CuCsC2 (P4/mmm, tetragonal) was studied in SG4, where its cell volume V equals 111.5 Å³ and its number of atoms in the cell equals 4.